Calculated properties

We ran PBEsol+U on half-Heusler lithium zinc arsenide (P = 4 GPa) and found that its atomic volume is 15.8 Å³ per atom.

We ran DFT (r2SCAN) on Nb2Ra5O10 (space group C2) and found that its atomic volume is 17.8 Å³ per atom.